First-principles data

Crystal  Space group  Method  n∞  High-frequency dielectric constant ε∞  RI at 589 nm  Birefringence Δn at long wavelengths  Birefringence (λ = 589 nm)  Reciprocal dispersive power
CrO(PO4)  Pnma  r²SCAN+U shifted to the HSE06 gap  1.97  3.89  2.05  0.140  0.155  17